First-principles data

crystal & space group & functional & remark & result \\
\hline
SnAu₂Sb & #166 & r2SCAN+rVV10 & - & conventional cell volume (hexagonal axes) 272.1 Å³; number of atoms in the cell 12 \\
wurtzite InN & P63mc & r²SCAN & - & conventional cell volume (4 atoms) 62.26 Å³ \\
SrCa3Sb4S8F4 & P1 & r2SCAN+rVV10 & - & conventional cell volume 424.2 Å³; number of atoms in the cell 20 \\
GaVSb & #151 & PET-OMat-S (machine-learned potential) & - & conventional cell volume (Z = 3) 155.1 Å³ \\
MnUB₄ & #55 & r²SCAN & - & conventional cell volume 232.3 Å³; number of atoms in the cell 24; volume per atom 9.680 Å³ \\
Be₅Zn₇Si₆O₂₄ & #1 & HSE06 & - & conventional cell volume 452.8 Å³; number of formula units Z 1; volume per atom 10.78 Å³ \\
UTl₂RbCl₆ & #146 & r2SCAN+U & - & conventional cell volume (hexagonal axes, Z = 3) 1094 Å³ \\
Na4LiPa3Te8 & R-3m & r2SCAN+rVV10 & - & conventional cell volume (hexagonal axes) 1503 Å³; number of atoms in the cell 48 \\
SnSrSeO₆ & #149 & PET-OMat-S (machine-learned potential) & - & conventional cell volume (9 atoms) 127.9 Å³ \\
Ni₃B & #82 & SevenNet-0 (machine-learned potential) & - & conventional cell volume (32 atoms) 297.0 Å³; volume per atom 9.281 Å³ \\
rock-salt ScS & #225 & r2SCAN+D4 & - & conventional cell volume 139.8 Å³; number of formula units Z 4 \\
NbLa₂O₄ & #10 & r²SCAN & - & conventional cell volume (Z = 11) 1233 Å³; volume per atom 16.01 Å³ \\
Bi₂GaTl & #123 & PET-MAD-S 1.6 (machine-learned potential) & doubtful: it relaxed to a cell whose proportions differ from the given one's by over 8% & conventional cell volume 113.9 Å³; number of atoms in the cell 4; volume per atom 28.47 Å³ \\
NiCrTe₂ & #160 & PET-OMat-S (machine-learned potential) & - & conventional cell volume (hexagonal axes, 12 atoms) 311.7 Å³ \\
PtRhY₂Si₄ & #38 & r²SCAN & - & conventional cell volume 285.9 Å³; number of atoms in the cell 16 \\
SnY₂ & #62 & r²SCAN & - & conventional cell volume 339.8 Å³; number of formula units Z 4 \\
In4N2S2Se & C2/m & r²SCAN & - & conventional cell volume (18 atoms) 362.3 Å³; volume per atom 20.13 Å³ \\
Sr₂SO & #51 & r²SCAN & - & conventional cell volume (8 atoms) 176.6 Å³ \\
Li2SrTaNbO7 & I4mm & PBEsol & - & conventional cell volume 281.8 Å³; number of formula units Z 2; volume per atom 11.74 Å³ \\
Sn₂Au₂O₃ & #6 & r2SCAN+rVV10 & - & conventional cell volume (14 atoms) 212.0 Å³ \\
SnSr₂I₆ & #164 & r2SCAN+rVV10 & - & conventional cell volume 789.7 Å³; number of atoms in the cell 18; volume per atom 43.87 Å³ \\
α-Sn & #227 & PET-MAD-S 1.6 (machine-learned potential) & - & conventional cell volume 285.0 Å³; number of atoms in the cell 8 \\
BaBiSe3 & P-1 & PBEsol & - & conventional cell volume (Z = 2) 312.7 Å³ \\
Hf₅SiN₈ & #216 & PBE & - & conventional cell volume (56 atoms) 699.2 Å³ \\
CoGaTaS5 & Pnma & r2SCAN+rVV10 & - & conventional cell volume (32 atoms) 658.2 Å³ \\
Al₃Au₂Sr & #191 & r2SCAN+rVV10 & - & conventional cell volume 118.4 Å³; number of atoms in the cell 6; volume per atom 19.74 Å³ \\
GaAl₂P₂As & #8 & PBE & - & conventional cell volume (24 atoms) 521.8 Å³; volume per atom 21.74 Å³ \\
Al₂PdFe & #225 & LDA & - & conventional cell volume (Z = 4) 197.1 Å³ \\
PbBr₂ & #136 & MACE-MPA-0+D3(BJ) (machine-learned potential) & - & conventional cell volume 229.1 Å³; number of atoms in the cell 6 \\
Ca2PoI2 & P-3m1 & r2SCAN+rVV10 & - & conventional cell volume (5 atoms) 190.8 Å³ \\
RuNa₂O₂Cl₄ & #139 & LDA & - & conventional cell volume 320.7 Å³; number of formula units Z 2 \\
RhNi₃As₂ & #99 & r²SCAN & - & conventional cell volume 77.04 Å³; number of atoms in the cell 6 \\